First-principles data

Fmmm Cs2P3(001) on P63mc GaN(10-10)
functional: r2SCAN+rVV10 with HSE06 band edges
valence band discontinuity ΔE_v (positive if higher in Cs2P3): 2.94 eV
conduction band discontinuity ΔE_c (positive if higher in Cs2P3): 1.13 eV

Sc12Ni6Te [No. 204]
functional: r2SCAN
density of states at the Fermi level: 0.74 per eV per atom

AgCuF3 [No. 194]
functional: r2SCAN
heat of formation: -1.52 eV atom⁻¹

Ni2P2Se3S3 [No. 1]
functional: r2SCAN+rVV10
K/G: 1.62
v_l: 4.02 km s⁻¹
transverse speed of sound: 2.34 km s⁻¹
mean sound velocity v_m: 2.59 km s⁻¹
Debye characteristic temperature: 284 K
amorphous limit of the lattice thermal conductivity: 0.65 W/m-K